PBE gives Al₃As₂Sb [C222, no. 21] a cell volume (Z = 4) of 615.6 Å³.
MACE-MPA-0 (machine-learned potential) gives CaAl₄ [I4/mmm, no. 139] a cell volume (Z = 2) of 208.4 Å³.
PET-MAD-S 1.6 (machine-learned potential) gives B₃N₂As [I-4m2, no. 119] a unit cell volume of 96.50 Å³ and a number of formula units Z of 2.
PET-OMat-S (machine-learned potential) gives CaMnAsH [P4/nmm, no. 129] a unit cell volume (8 atoms) of 123.2 Å³.
r2SCAN+U gives La₂NiO₅ [P2₁, no. 4] a unit cell volume of 1056 Å³ and a number of formula units Z of 10.
PBEsol predicts that Nb₃Os [P4/mmm, no. 123] has a unit-cell volume (4 atoms) of 65.52 Å³.
r2SCAN+rVV10 predicts that Rb₃Br₂Cl [P-3m1, no. 164] has a conventional cell volume of 194.6 Å³ and a number of formula units Z of 1.
HSE06 gives MnFe₂Ni₃ [P4/mmm, no. 123] (remark: doubtful) a unit cell volume (Z = 1) of 74.65 Å³.
optB88-vdW gives cubic magnesium stannide a unit-cell volume of 316.5 Å³ and a number of atoms in the cell of 12.
r2SCAN gives Ga₄AlAs₃N₂ [C2, no. 5] a volume of the conventional unit cell of 343.4 Å³, a number of formula units Z of 2 and a volume per atom of 17.17 Å³.
PBEsol predicts that YNbGe [P4/nmm, no. 129] has a cell volume V of 123.4 Å³ and a number of formula units Z of 2.
r2SCAN gives ordered Si₀.₁₂₅Ge₀.₈₇₅N₂ [R-3, no. 148] a cell volume V (hexagonal axes, 72 atoms) of 603.9 Å³ and a volume per atom of 8.387 Å³.
r2SCAN+rVV10 predicts that W6MoSi14N28 [R3] has a unit cell volume (hexagonal axes, Z = 3) of 1511 Å³ and a volume per atom of 10.28 Å³.
r2SCAN+rVV10 gives La₂PdSe₄ [Pna2₁, no. 33] a volume of the unit cell (28 atoms) of 703.6 Å³.
r2SCAN predicts that HoBe13 [Fm-3c] has a unit cell volume of 1049 Å³ and a number of formula units Z of 8.
LDA gives Sc₃BSn [Pm-3m, no. 221] a volume of the conventional unit cell (5 atoms) of 94.22 Å³.
r2SCAN predicts that BeAlON [Pca21] has a cell volume V (Z = 4) of 137.9 Å³.
WC gives rhombohedral BiAlO₃ a unit cell volume (hexagonal axes) of 332.5 Å³ and a number of atoms in the cell of 30.
r2SCAN-L gives A15 Cr₃Pt a unit cell volume of 100.1 Å³, a number of atoms in the cell of 8 and a volume per atom of 12.51 Å³.
r2SCAN+rVV10 gives Bi₂AuO₂I₃ [P4/nmm, no. 129] a unit cell volume (16 atoms) of 411.8 Å³.
HSE06 predicts that telluronevskite (Bi₃TeSe₂) [P-3m1, no. 164] has a volume of the unit cell (Z = 2) of 396.6 Å³.
PBE predicts that α-titanium has a unit-cell volume (2 atoms) of 34.72 Å³ and a volume per atom of 17.36 Å³.
PBE+D3(BJ) gives α-tin monoxide a cell volume V of 70.09 Å³, a number of atoms in the cell of 4 and a volume per atom of 17.52 Å³.
PBEsol gives Ra₂RhH₄ [I4/mmm, no. 139] a volume of the conventional unit cell of 260.4 Å³, a number of atoms in the cell of 14 and a volume per atom of 18.60 Å³.
PBEsol gives SrRh2Sb2 [P3221] a unit cell volume (Z = 3) of 359.1 Å³.
PET-OMat-S (machine-learned potential) predicts that CuAgHPS4 [P1] has a cell volume of 151.5 Å³ and a number of formula units Z of 1.
PBEsol predicts that CaNi₂As₂ [I4/mmm, no. 139] has a unit cell volume (10 atoms) of 160.8 Å³.
r2SCAN+rVV10 predicts that LaAg₃SnO₅ [P2₁/c, no. 14] has a unit cell volume (80 atoms) of 1170 Å³.
r2SCAN predicts that Ca2Au6Sb [P-3m1] has a volume of the unit cell of 196.1 Å³ and a number of atoms in the cell of 9.
HISS predicts that NiAu₅Pd₂ [C222, no. 21] has a cell volume V (16 atoms) of 256.3 Å³.
PET-OMat-S (machine-learned potential) gives Tl₄Bi [P-3m1, no. 164] a conventional cell volume of 159.2 Å³ and a number of formula units Z of 1.
PBEsol predicts that hexagonal YAlO3 [P63/mmc] has a volume of the conventional unit cell (Z = 2) of 117.6 Å³.